Simulation summary

- AlN (aluminum nitride), nearest-neighbor Ti$_{\mathrm{Al}}$–Be$_{\mathrm{Al}}$ pair: r2SCAN meta-GGA donor level (+/0) above E$_{v}$ -0.07 eV, acceptor ionization energy (0/-) 3.73 eV, double acceptor level (-/2-) above E$_{v}$ 5.02 eV